Simulation summary

Within HSE06 with spin–orbit coupling, p-type conduction in SrWON2 [P1] is found to have a 300 K Seebeck coefficient when doped to 1e+18 carriers per cubic centimeter of 590 μV/K, a 300 K Seebeck coefficient when doped to 1e+19 carriers per cubic centimeter of 393 μV/K, a 300 K Seebeck coefficient when doped to 1e+20 carriers per cubic centimeter of 205 μV/K and a 300 K Seebeck coefficient when doped to 1e+21 carriers per cubic centimeter of 50 μV/K.
Within r2SCAN with spin–orbit coupling, mobile electrons in AgAlTe2 [I-42d] is found to have a 300 K Seebeck coefficient when doped to 1e+18 carriers per cubic centimeter of -247 μV/K, a 300 K Seebeck coefficient when doped to 1e+19 carriers per cubic centimeter of -90 μV/K and a 300 K Seebeck coefficient when doped to 1e+20 carriers per cubic centimeter of -29 μV/K.